Computed values

[HSEsol] CrB-type TaB: unit cell volume = 88.18 Å³, number of atoms in the cell = 8
[r2SCAN] lanthanum thorium nickel silicide (LaTh₂NiSi) (Amm2): unit cell volume (10 atoms) = 267.3 Å³
[PET-OMat-S (machine-learned potential)] In₃Al₃NP₅ (P3m1): unit cell volume = 261.6 Å³, number of formula units Z = 1
[SevenNet-0 (machine-learned potential)] Al₄PBi₂Sb (P3m1): unit cell volume = 232.1 Å³, number of formula units Z = 1